Computed values

compound, space group, method, result
ZrNb, Pm-3m, r²SCAN, conventional cell volume (2 atoms) 41.48 Å³
wurtzite InP, "P6₃mc, No. 186", PBEsol, unit cell volume 101.3 Å³; number of atoms in the cell 4
orthorhombic AgBiI₄, "Imma, No. 74", PBE, volume of the conventional unit cell (24 atoms) 1018 Å³; volume per atom 42.42 Å³
CaSbF5, Pbcm, r²SCAN, unit cell volume 386.4 Å³; number of formula units Z 4
monoclinic In₂ScGa₂AlN₆, "Cm, No. 8", PBEsol, volume of the conventional unit cell 310.9 Å³; number of formula units Z 2
rock-salt ScN, "Fm3̄m, No. 225", rev-vdW-DF2, cell volume 90.87 Å³; number of atoms in the cell 8
cubic NbP, "F4̄3m, No. 216", PET-OMat-S (machine-learned potential), unit cell volume (Z = 4) 174.8 Å³; volume per atom 21.85 Å³
Li2ZnTeSe, P3m1, r²SCAN, unit cell volume (Z = 1) 108.4 Å³
hexagonal Pd₂Pb, "P6₃/mmc, No. 194", PBEsol, cell volume V 104.9 Å³; number of atoms in the cell 6; volume per atom 17.48 Å³
tetragonal LiAgAl₂Se₄, "I4̄, No. 82", r2SCANh, cell volume 380.0 Å³; number of atoms in the cell 16
cubic ScOF, "F4̄3m, No. 216", PET-OMat-S (machine-learned potential), unit cell volume 132.3 Å³; number of atoms in the cell 12
orthorhombic CH₂ClI, "Pna2₁, No. 33", r2SCAN+D3(BJ), unit cell volume 791.5 Å³; number of atoms in the cell 40